| crystal | space group | functional | result |
|---|---|---|---|
| Ba6Nb2O11 | P1, No. 1 | DFT (PBE) | magnetic moment 0.00 μB/atom |
| YCuCdTe3 | R3m, No. 160 | r2SCAN+rVV10 | density 5.98 g/cm³; energy above competing phases 37 meV/atom; cohesive energy 3.74 eV/atom |